Calculated properties

LaMn2AlGaC (P4mm) by hybrid DFT (HSE06) (remark: another spin order may be lower) => total magnetic moment per formula unit 6.12 μB
Cr₂₃B₂C₄ (Imm2, no. 44) by DFT-PBE => total magnetic moment per formula unit 0.00 μB
CsRbS (cesium rubidium sulfide) (Pnma, no. 62) by r2SCAN+rVV10 => total magnetic moment per formula unit 0.00 μB
Rb₅TlO₄ (rubidium thallium oxide) (P2₁/m, no. 11) by DFT (r2SCAN) => total magnetic moment per formula unit 0.00 μB
Y₂Mn₄Co₃C₃ (yttrium manganese cobalt carbide) (C2/c, no. 15) by DFT (r2SCAN) => total magnetic moment per formula unit 0.00 μB
Li₄MnTiO₆ (lithium manganese titanium oxide) (C2, no. 5) by r2SCAN+U => total magnetic moment per formula unit 3.0 μB
NaCrSnO₄ (sodium chromium tin oxide) (Pm, no. 6) by DFT (r2SCAN) => total magnetic moment per formula unit 0.00 μB
Ca₂FeO₃Br (P4/nmm, no. 129) by DFT (r2SCAN) => total magnetic moment per formula unit 0.00 μB